First-principles data

cubic PdMn2Cr in Fm-3m
functional: PET-OMat-S (machine-learned potential)
unit-cell volume: 229.1 Å³
number of atoms in the cell: 16

triclinic GaZn8Mg3Te12 in P1
functional: HSEsol
unit-cell volume: 1410 Å³
number of atoms in the cell: 48

trigonal SiAs4Te7 in P-3m1
functional: r2SCAN
unit-cell volume (Z = 1): 341.8 Å³
volume per atom: 28.48 Å³

trigonal Mg2Au2Sr3P4 in P-3m1
functional: HSE06
unit-cell volume: 254.7 Å³
number of formula units Z: 1

monoclinic Cr3NbO8 in Pm
functional: PET-OMat-S (machine-learned potential)
unit-cell volume: 141.3 Å³
number of atoms in the cell: 12
volume per atom: 11.77 Å³

trigonal GaIn3N3As in P3m1
functional: PBE
unit-cell volume (Z = 1): 141.9 Å³
volume per atom: 17.74 Å³

KPdSn2 in Cmcm
functional: r2SCAN
unit-cell volume: 438.4 Å³
number of atoms in the cell: 16

monoclinic Hg2SO3F4 in P21
functional: HSE06+D3
unit-cell volume: 551.2 Å³
number of formula units Z: 4
volume per atom: 13.78 Å³